Computed values

YAuO2 (P63/mmc, hexagonal), [11-20] axis strained uniaxially by -3% by HSE06@PBE → calculated band gap 3.19 eV
wurtzite MnO(10-10) surface by PET-MAD, on structures that it relaxed and DFT didn't (remark: on (10−10), next to Mn) → barrier to splitting gaseous H2 by a learned potential, which relaxed the structures 0.04 eV, barrier to splitting adsorbed H2 by a learned potential, which relaxed the structures 0.69 eV, transition-state energy for splitting H2 by a learned potential, which relaxed the structures 0.04 eV, energy of H2's fragments side by side by a learned potential, which relaxed the structures -0.65 eV
CrOCl (Pmmn) by vdW-DF2 → spin moment of Cr 2.40 μB
chalcopyrite MgGeAs2 by Boltzmann equation in r²SCAN → share of the lattice thermal conductivity that is tunnelling between modes at 300 K by the Boltzmann equation in r2SCAN 0.97 %, ratio of the best direction's lattice thermal conductivity to the worst's at 300 K by the Boltzmann equation in r2SCAN 1.12, lattice thermal conductivity in its worst direction at 300 K by the Boltzmann equation in r2SCAN 15.28 W/(m K), mean width of the phonons, as a share of their frequency, at 300 K by the Boltzmann equation in r2SCAN 0.60 %, mean lattice thermal conductivity in r2SCAN at 300 K 15.9 W/(m K)
Zn2SiTe4 (I-42m, tetragonal) by Boltzmann equation in r²SCAN → share of the lattice thermal conductivity that is tunnelling between modes at 300 K by the Boltzmann equation in r2SCAN 1.08 %, ratio of the best direction's lattice thermal conductivity to the worst's at 300 K by the Boltzmann equation in r2SCAN 1.48, lattice thermal conductivity in its worst direction at 300 K by the Boltzmann equation in r2SCAN 4.71 W/(m K), mean width of the phonons, as a share of their frequency, in r2SCAN at 300 K 1.0 %, mean lattice thermal conductivity at 300 K by the Boltzmann equation in r2SCAN 5.45 W/(m K)
CaCu2Ga (P63/mmc, hexagonal) by r2SCAN → mean Bader charge (Ca) 1.41 e, mean Bader charge (Cu) -0.57 e, mean Bader charge (Ga) -0.28 e
K11CuSi12O12N12 (P1, triclinic) by r²SCAN+rVV10 → bulk modulus 97 GPa
Ba2PN3 (Cmce, orthorhombic) by r2SCAN → nearest neighbours (P–N) 1.62 Å, nearest neighbours (Ba–N) 2.69 Å
Cu2HgSiTe3S (Cm, monoclinic) by HSE06 + SOC → undoped Seebeck coefficient (600 K) -195 μV/K, undoped Seebeck coefficient (900 K) -169 μV/K
Pd8GeBi2 (Immm) by r2SCAN → electrons per atom (filled shells, Pd 4d) 9.4, band centre from the Fermi level (filled shells, Pd 4d) -2.82 eV, electrons per atom (filled shells, Ge 4s) 1.4, band centre from the Fermi level (filled shells, Ge 4s) -9.74 eV, electrons per atom (filled shells, Ge 4p) 2.7, band centre from the Fermi level (filled shells, Ge 4p) -4.18 eV
TaMoN (P4/nmm, tetragonal) by PBEsol → density 13.27 g/cm³, energy above competing phases 1 meV/atom, states at Fermi level 0.24 per eV per atom
Sr2MgPd4In3 (P-4m2) by r2SCAN → reflectance (450 nm) 46 %, reflectance (550 nm) 71 %, reflectance (633 nm) 71 %, reflectance (650 nm) 71 %